DFT results

Task: estimate the r2SCAN+rVV10 with HSE06 band edges result for V on Ge's site in cristobalite-like GeSe2 (I-42d) (in the growth that favours it most).
Answer: formation energy with Fermi level at valence band top (charge +1) 0.47 eV, formation energy with Fermi level at valence band top (charge 0) 0.87 eV, formation energy with Fermi level at valence band top (charge -1) 2.19 eV, formation energy with Fermi level at valence band top (charge -2) 4.52 eV and formation energy with Fermi level at valence band top (charge -3) 7.02 eV

Task: estimate the r2SCAN+rVV10 with HSE06 band edges result for Ni on Ge's site in K2GeAs2 (Ibam) (in the growth that favours it most).
Answer: formation energy with Fermi level at valence band top (charge +2) 1.82 eV, formation energy with Fermi level at valence band top (charge +1) 1.16 eV, formation energy with Fermi level at valence band top (charge 0) 1.21 eV, formation energy with Fermi level at valence band top (charge -1) 2.18 eV and formation energy with Fermi level at valence band top (charge -2) 3.64 eV

Q: What does r2SCAN with HSE06 band edges give for substitutional Mg on the Al site (Mg_Al) in Al2CS (I-42d, No. 122) (in the growth that favours it most) (remark: further charges may be stable)?
A: The formation energy with Fermi level at valence band top (charge 0) is 2.68 eV and the formation energy with Fermi level at valence band top (charge -1) is 3.78 eV.

Task: estimate the r2SCAN with HSE06 band edges result for a Mg vacancy (V_Mg) in MgHf2O5 (Cmcm, No. 63) (in the growth that favours it most).
Answer: formation energy with Fermi level at valence band top (charge +3) 1.69 eV, formation energy with Fermi level at valence band top (charge +1) 2.87 eV, formation energy with Fermi level at valence band top (charge -1) 5.44 eV and formation energy with Fermi level at valence band top (charge -2) 7.69 eV

Q: What does r2SCAN with HSE06 band edges give for substitutional F on the O site (F_O) in ordered In1.5Ga0.5O3 (R-3, No. 148) (site 18f at 0.02 0.2 0.4, in the growth that favours it most)?
A: The formation energy with Fermi level at valence band top (charge +1) is -2.96 eV and the formation energy with Fermi level at valence band top (charge 0) is 0.01 eV.

Q: What does r2SCAN with HSE06 band edges give for Ge on the N site (Ge_N) in magnesium germanium nitride (I-42d, No. 122) (in equilibrium with the phases into which the crystal would decompose)?
A: The formation energy with Fermi level at valence band top (charge +2) is 2.35 eV, the formation energy with Fermi level at valence band top (charge +1) is 3.18 eV, the formation energy with Fermi level at valence band top (charge 0) is 4.79 eV and the formation energy with Fermi level at valence band top (charge -1) is 7.58 eV.

Task: estimate the r2SCAN with HSE06 band edges result for a Si vacancy (V_Si) in ordered ZnGe0.5Si0.5N2 (I-4, No. 82) (in equilibrium with the phases into which the crystal would decompose) (remark: further charges may be stable).
Answer: formation energy with Fermi level at valence band top (charge +4) 2.36 eV, formation energy with Fermi level at valence band top (charge +3) 2.92 eV, formation energy with Fermi level at valence band top (charge +2) 3.53 eV, formation energy with Fermi level at valence band top (charge +1) 4.96 eV, formation energy with Fermi level at valence band top (charge 0) 7.01 eV and formation energy with Fermi level at valence band top (charge -1) 10.26 eV

Task: estimate the r2SCAN+rVV10 with HSE06 band edges result for S on Hg's site in HgCd3S4 (P-43m) (in the growth that favours it most).
Answer: formation energy with Fermi level at valence band top (charge +3) 1.58 eV, formation energy with Fermi level at valence band top (charge +2) 1.29 eV, formation energy with Fermi level at valence band top (charge +1) 1.44 eV, formation energy with Fermi level at valence band top (charge 0) 2.06 eV, formation energy with Fermi level at valence band top (charge -1) 3.59 eV and formation energy with Fermi level at valence band top (charge -2) 5.16 eV

Task: estimate the r2SCAN with HSE06 band edges result for substitutional F on the O site (F_O) in terbium phosphate (I41/amd, No. 141) (in the growth that favours it most).
Answer: formation energy with Fermi level at valence band top (charge +1) -2.44 eV, formation energy with Fermi level at valence band top (charge 0) 2.65 eV and formation energy with Fermi level at valence band top (charge -1) 7.03 eV

Task: estimate the r2SCAN with HSE06 band edges result for an O interstitial (O_i) in layered perovskite Ca3Ti2O7 (in the growth that favours it most).
Answer: formation energy with Fermi level at valence band top (charge +2) 0.14 eV, formation energy with Fermi level at valence band top (charge +1) 0.77 eV, formation energy with Fermi level at valence band top (charge 0) 1.73 eV, formation energy with Fermi level at valence band top (charge -1) 4.66 eV and formation energy with Fermi level at valence band top (charge -2) 7.10 eV

Task: estimate the r2SCAN with HSE06 band edges result for interstitial C in ScAl3C3 (P63/mmc) (in the growth that favours it most).
Answer: formation energy with Fermi level at valence band top (charge +4) 3.55 eV, formation energy with Fermi level at valence band top (charge +3) 4.00 eV and formation energy with Fermi level at valence band top (charge +1) 4.16 eV

Q: What does r2SCAN with HSE06 band edges give for substitutional vanadium on the Zn site in defect spinel Zn2Ti3O8 (in the growth that favours it most) (remark: further charges may be stable)?
A: The formation energy with Fermi level at valence band top (charge +3) is -8.51 eV, the formation energy with Fermi level at valence band top (charge +2) is -5.69 eV and the formation energy with Fermi level at valence band top (charge +1) is -2.86 eV.

Q: What does r2SCAN with HSE06 band edges give for a Ge vacancy (V_Ge) in LiGeBO4 (I-4, No. 82) (in the growth that favours it most)?
A: The formation energy with Fermi level at valence band top (charge -2) is 13.29 eV, the formation energy with Fermi level at valence band top (charge -3) is 16.01 eV and the formation energy with Fermi level at valence band top (charge -4) is 20.75 eV.

Q: What does r2SCAN+rVV10 with HSE06 band edges give for a Sb vacancy (V_Sb) in CdGaSbSe (R3m, No. 160) (in the growth that favours it most) (remark: further charges may be stable)?
A: The formation energy with Fermi level at valence band top (charge +3) is 2.45 eV, the formation energy with Fermi level at valence band top (charge +2) is 2.70 eV, the formation energy with Fermi level at valence band top (charge +1) is 2.44 eV, the formation energy with Fermi level at valence band top (charge -1) is 3.06 eV, the formation energy with Fermi level at valence band top (charge -2) is 3.92 eV and the formation energy with Fermi level at valence band top (charge -3) is 4.54 eV.

Task: estimate the r2SCAN with HSE06 band edges result for Zr on Y's site in Y4Ti3GeO14 (R-3m) (site 3a at 0 0 0, in the growth that favours it most) (remark: further charges may be stable).
Answer: formation energy with Fermi level at valence band top (charge +1) -2.37 eV

Q: What does r2SCAN+rVV10 with HSE06 band edges give for an Ag vacancy (V_Ag) in C6H6AgNO3S (P21/c, No. 14) (in equilibrium with the phases into which the crystal would decompose) (remark: further charges may be stable)?
A: The formation energy with Fermi level at valence band top (charge 0) is 0.31 eV and the formation energy with Fermi level at valence band top (charge -1) is 1.85 eV.

Task: estimate the r2SCAN with HSE06 band edges result for an interstitial H atom (H_i) in half-Heusler ScPdSb (F-43m, No. 216) (in the growth that favours it most).
Answer: formation energy with Fermi level at valence band top (charge +1) 1.92 eV, formation energy with Fermi level at valence band top (charge 0) 1.94 eV and formation energy with Fermi level at valence band top (charge -1) 1.96 eV

Q: What does r2SCAN with HSE06 band edges give for Fe on In's site in In3AlN4 (Cm) (site 2a at 0 0 0, in equilibrium with the phases into which the crystal would decompose)?
A: The formation energy with Fermi level at valence band top (charge +1) is -0.26 eV and the formation energy with Fermi level at valence band top (charge 0) is 0.39 eV.

Q: What does r2SCAN with HSE06 band edges give for an O interstitial (O_i) in ordered Cd0.25Zn0.75O (Pmn21, No. 31) (in the growth that favours it most)?
A: The formation energy with Fermi level at valence band top (charge +1) is 2.70 eV, the formation energy with Fermi level at valence band top (charge 0) is 2.52 eV, the formation energy with Fermi level at valence band top (charge -1) is 4.76 eV and the formation energy with Fermi level at valence band top (charge -2) is 6.82 eV.

Q: What does r2SCAN+rVV10 with HSE06 band edges give for a Ga interstitial (Ga_i) in CuAu-I ordered In0.5Ga0.5As (in the growth that favours it most) (remark: further charges may be stable)?
A: The formation energy with Fermi level at valence band top (charge +3) is 1.75 eV, the formation energy with Fermi level at valence band top (charge +2) is 1.69 eV, the formation energy with Fermi level at valence band top (charge +1) is 1.71 eV and the formation energy with Fermi level at valence band top (charge 0) is 2.41 eV.

Q: What does r2SCAN with HSE06 band edges give for substitutional N on the Se site (N_Se) in ZnRh2Se4 (Fd-3m, No. 227) (in the growth that favours it most)?
A: The formation energy with Fermi level at valence band top (charge +1) is 3.18 eV, the formation energy with Fermi level at valence band top (charge 0) is 3.75 eV and the formation energy with Fermi level at valence band top (charge -1) is 4.35 eV.

Q: What does r2SCAN with HSE06 band edges give for substitutional Br on the Se site (Br_Se) in ordered Ba0.5Sr0.5CuSeF (P4mm, No. 99) (site 1a at 0 0 0.5, in the growth that favours it most)?
A: The formation energy with Fermi level at valence band top (charge +1) is 0.55 eV and the formation energy with Fermi level at valence band top (charge -1) is 4.73 eV.

Task: estimate the r2SCAN+rVV10 with HSE06 band edges result for a Tm interstitial (Tm_i) in thulium oxyiodide (P4/nmm, No. 129) (in the growth that favours it most).
Answer: formation energy with Fermi level at valence band top (charge +3) -4.00 eV, formation energy with Fermi level at valence band top (charge +2) -2.39 eV, formation energy with Fermi level at valence band top (charge +1) 0.55 eV, formation energy with Fermi level at valence band top (charge 0) 3.88 eV and formation energy with Fermi level at valence band top (charge -1) 7.63 eV

Task: estimate the r2SCAN with HSE06 band edges result for Ge on the Sn site (Ge_Sn) in ordered Sn0.875Ge0.125O2 (Immm, No. 71) (site 2a at 0 0 0, in the growth that favours it most).
Answer: formation energy with Fermi level at valence band top (charge 0) 0.18 eV